PBE0 gives the Ge_{Ga}–F_{O} center in monoclinic Ga₂O₃ a binding energy (positive if they attract) (F_O(+1) + Ge_Ga(+1) → F_O–Ge_Ga(+2)) of -0.86 eV.
DFT (r2SCAN) gives CrPd₃Au₂ (Cmmm) an electrons per atom (filled shells, Cr 3d) of 4.8, a band centre from the Fermi level (filled shells, Cr 3d) of -1.78 eV, an electrons per atom (filled shells, Pd 4d) of 9.4, a band centre from the Fermi level (filled shells, Pd 4d) of -2.52 eV, an electrons per atom (filled shells, Au 5d) of 9.7 and a band centre from the Fermi level (filled shells, Au 5d) of -4.20 eV.
DFT-PBEsol predicts that a neutral Ba vacancy in Ba2Ti5O9 (P4/mmm) (32-atom cell) has a density of states within about 0.4 eV of the Fermi level of 0.359 states/eV per atom.
DFT (r2SCAN) predicts that the point defect V_{In}× in Sr₃In₁₁ (Immm) (4h position, fractional coordinates 0, 0.2, 0.5, under indium-rich conditions) has a defect formation energy of 0.30 eV.
DFT (r2SCAN) gives La₅Rh₄(001) (Pnma) (outermost layer 2 La, subsurface 2 La and Rh) an outer atoms move out from slab middle (La) of -0.18 Å.
r²SCAN + SOC predicts that Ba₂V₂OSe₂F₂ (I4/mmm) has an orbital moments (spins along c, V) of -0.019 μB and an orbital moments (spins along a, V) of -0.019 μB.
r²SCAN+rVV10 predicts that C15H10Cl2O (P-1) has a nearest neighbours (C–H) of 1.08 Å, a nearest neighbours (C–O) of 1.23 Å, a nearest neighbours (C–C) of 1.35 Å and a nearest neighbours (C–Cl) of 1.73 Å.
DFT (r2SCAN) predicts that Mn₅Ni₈Sn₃ (R-3m) has a sizes of spin moments (with spin-orbit coupling, Mn) of 3.79 μB and a net spin moment (with spin-orbit coupling) of 22.92 μB per formula unit.
DFT (r2SCAN) predicts that Ti5Mn7 (P-3m1) has a log moment slope with log volume of 2.72 and a hydrostatic bulk modulus of 62.9 GPa.
WC predicts that Ti₃Mo₃IrAl (R3) has a density of states within about 0.2 eV of the Fermi level of 0.758 states/eV per atom.
r²SCAN+rVV10 predicts that Pt(NH₃)₂(OH)₂Cl₂ (P2₁/m) has a mean electron mass of 2.50 electron masses.
r²SCAN+rVV10 gives C₁₆H₁₀CdN₆S₂ (P-1) an electron mass (at 16° from a) of 4.0 m_e and an electron mass (at 14° from b) of 14 m_e.
DFT (r2SCAN) predicts that Cs3NaRe6(CN)6Se8 (Pmn21) has an energy above hull of 0.0 meV/atom, a cohesive energy of 5.25 eV/atom, a density of 5.44 g/cm³ and a formation energy with spin-orbit coupling of -0.469 eV/atom.
r²SCAN+rVV10 gives LiPu2Cl6 (P21/c) a sizes of spin moments (with spin-orbit coupling, Pu) of 4.97 μB and a net spin moment (with spin-orbit coupling) of 10.71 μB per formula unit.
hybrid DFT (HSE06) gives the point defect F_{O} in Li₈TaNb₇O₂₄ (R3) (site 9b, x/a = 0.02, y/b = 0.67, z/c = 0.22) (remark: further charges may be stable) an emission width at 300 K (hole capture at charge 0) of 0.54 eV.
rVV10 gives a 2D slab of AlB₂N₃ (P6₃/mcm) (1 monolayer) an energy of formation of -1.03 eV per atom.